Calculated properties

[GGA-PBEsol] PtSi [#198]: unit cell volume (8 atoms) = 118.2 Å³
[HSE06 hybrid DFT] NaBa3TaO6 [#167]: unit cell volume (hexagonal axes, Z = 6) = 1093 Å³